Simulation summary

[r2SCAN] SrPbS2 in P4/mmm, No. 123: volume of the conventional unit cell = 108.4 Å³, number of formula units Z = 1
[r2SCAN] DyRuSi2 in Pbcm, No. 57: volume of the conventional unit cell (16 atoms) = 280.5 Å³
[PBEsol] NiCo2CuAl4 in R-3m, No. 166: volume of the conventional unit cell (hexagonal axes) = 282.7 Å³, number of atoms in the cell = 24
[r2SCAN+rVV10] MnRuI6 in C2/m, No. 12: volume of the conventional unit cell (16 atoms) = 545.6 Å³, volume per atom = 34.10 Å³
[OFR2] YPdSi in P6_3/mmc, No. 194: volume of the conventional unit cell = 115.5 Å³, number of atoms in the cell = 6
[PBEsol] CaCu5-type LaNi5 in P6/mmm: volume of the conventional unit cell (6 atoms) = 81.96 Å³
[r2SCAN] SrZr(BO3)2 in R-3, No. 148: volume of the conventional unit cell (hexagonal axes, Z = 3) = 367.5 Å³
[r2SCAN] AgSnGe2Se4 in Fmm2, No. 42: volume of the conventional unit cell (Z = 4) = 740.5 Å³